DFT results

According to PBEsol+SOC, monoclinic Cl6KNaU (space group Cm) (remark: another spin order may be lower) has a total spin moment of 1.58 μB per formula unit. According to r²SCAN, orthorhombic Ge6La2Pt (space group Cmmm) has a total spin moment of 0.00 μB per formula unit. According to TPSS, orthorhombic Cu3MgO4 (space group Cmmm) (remark: another spin order may be lower) has a total spin moment of 1.32 μB per formula unit. According to r²SCAN, triclinic Au7Ba4F32La (space group P1) has a total spin moment of 0.00 μB per formula unit. At the r²SCAN level, CaPd4Al (space group I4/mmm) shows a total spin moment of 0.00 μB per formula unit. According to r²SCAN, Mg2Zn11 (space group Pm-3) has a total spin moment of 0.00 μB per formula unit. At the r²SCAN level, trigonal Cs2F6Tc (space group P-3m1) shows a total spin moment of 0.00 μB per formula unit. According to r²SCAN, hexagonal HfMoSi (space group P-62m) has a total spin moment of 0.58 μB per formula unit.